DFT results

crystal & space group & functional & principal component of the electric field gradient at the indium site [×10²¹ V/m²] & η$_{Q}$(In) & In quadrupolar coupling magnitude [MHz] & position of the highest-frequency peak in the indium NQR spectrum [MHz] & principal component of the electric field gradient at the aluminum site [×10²¹ V/m²] & η$_{Q}$(Al) \\
\hline
trigonal AlInHf$_{4}$C$_{2}$ & P-3m1 & r2SCAN & -25.5 & 0.00 & 476 & 79.3 & -5.27 & 0.00 \\